Simulation summary

When CsNa$_{2}$Bi [Fm$\bar{3}$m] (with the lattice vectors of CsNa$_{2}$Sb) is calculated with HSEsol, the calculated electronic band gap is 0.79 eV. When KPd$_{2}$Se$_{3}$ [R$\bar{3}$m] is calculated with r²SCAN+rVV10, the calculated electronic band gap is 0.75 eV. We ran r2SCAN meta-GGA on HfNb$_{11}$ [Cmmm] and found that its calculated electronic band gap is 0.00 eV. When Na$_{2}$Cu(C$_{3}$H$_{2}$O$_{3}$N$_{3}$)$_{4}$·6H$_{2}$O [P$\bar{1}$] is calculated with HSE06 hybrid DFT, the calculated electronic band gap is 4.21 eV. We ran r²SCAN+U on UMoO5 [Pcca, #54] and found that its calculated electronic band gap is 1.26 eV. When C$_{14}$H$_{9}$LaN$_{2}$O$_{10}$ [P$\bar{1}$] is calculated with HSE06 hybrid DFT, the calculated electronic band gap is 3.40 eV. When HfPd$_{2}$In [P4/mmm] (uniaxial [100] strain of +0.75%) is calculated with LDA (VWN), the calculated electronic band gap is 0.00 eV. As measured, unstrained HfPd2In (Heusler, Fm-3m) has a band gap of 0 eV (a metal, no gap). When rhombohedral LaAlO$_{3}$ is calculated with LAK, the calculated electronic band gap is 4.48 eV. Experimentally, it has a band gap of 5.6 eV (perovskite).